compound, symmetry, functional, result
Ag3VTe4, P-43m, GGA-PBEsol, lowest optical phonon at the zone centre (negative if imaginary) 35.24 cm⁻¹; mean linear thermal expansion coefficient at 300 K 9.226 10⁻⁶/K; mean Grüneisen parameter at 300 K 0.463; heat capacity at constant pressure at 300 K 192.72 J/(mol K); entropy at 298.15 K 349.28 J/(mol K); birefringence (extraordinary less ordinary index) 0.000
As2CaZn2, "P-3m1, no. 164", PET-OMAD-S (machine-learned potential), lowest optical phonon at the zone centre (negative if imaginary) 71.11 cm⁻¹; mean linear thermal expansion coefficient at 300 K 15.77 10⁻⁶/K; thermal expansion coefficient across the c axis at 300 K 9.392 10⁻⁶/K; thermal expansion coefficient along the c axis at 300 K 28.53 10⁻⁶/K; mean Grüneisen parameter at 300 K 1.503; heat capacity at constant pressure at 300 K 121.55 J/(mol K)
As2CaIn2, "R-3m, no. 166", GGA-PBEsol, lowest optical phonon at the zone centre (negative if imaginary) 55.13 cm⁻¹; mean linear thermal expansion coefficient at 300 K 11.53 10⁻⁶/K; thermal expansion coefficient across the c axis at 300 K 10.64 10⁻⁶/K; thermal expansion coefficient along the c axis at 300 K 13.33 10⁻⁶/K; mean Grüneisen parameter at 300 K 1.177; heat capacity at constant pressure at 300 K 121.30 J/(mol K)
Al5As3GaP3, "Pmm2, no. 25", PET-OMAD-S (machine-learned potential), lowest optical phonon at the zone centre (negative if imaginary) 64.33 cm⁻¹; mean linear thermal expansion coefficient at 300 K 3.236 10⁻⁶/K; mean Grüneisen parameter at 300 K 0.434; heat capacity at constant pressure at 300 K 260.3 J/(mol K); entropy at 298.15 K 314.5 J/(mol K)
double perovskite Ba2MgO6Te, -, PET-OMAD-S (machine-learned potential), lowest optical phonon at the zone centre (negative if imaginary) 103.6 cm⁻¹; mean linear thermal expansion coefficient at 300 K 12.14 10⁻⁶/K; mean Grüneisen parameter at 300 K 1.764; heat capacity at constant pressure at 300 K 207.3 J/(mol K); entropy at 298.15 K 230.8 J/(mol K)
Mo3Ir, Pm-3n, PET-OMAD-S (machine-learned potential), lowest optical phonon at the zone centre (negative if imaginary) 89.46 cm⁻¹; mean linear thermal expansion coefficient at 300 K 7.212 10⁻⁶/K; mean Grüneisen parameter at 300 K 2.326; heat capacity at constant pressure at 300 K 96.24 J/(mol K); entropy at 298.15 K 139.44 J/(mol K)
Sc2C (discandium carbide), "R-3m, no. 166", r²SCAN, lowest optical phonon at the zone centre (negative if imaginary) 205.6 cm⁻¹; mean linear thermal expansion coefficient at 300 K 6.689 10⁻⁶/K; mean Grüneisen parameter at 300 K 0.862; heat capacity at constant pressure at 300 K 63.36 J/(mol K); entropy at 298.15 K 61.80 J/(mol K)
GaPd, "P2_13, no. 198", PET-OMAD-S (machine-learned potential), lowest optical phonon at the zone centre (negative if imaginary) 93.82 cm⁻¹; mean linear thermal expansion coefficient at 300 K 14.31 10⁻⁶/K; mean Grüneisen parameter at 300 K 2.236; heat capacity at constant pressure at 300 K 49.18 J/(mol K); entropy at 298.15 K 73.06 J/(mol K)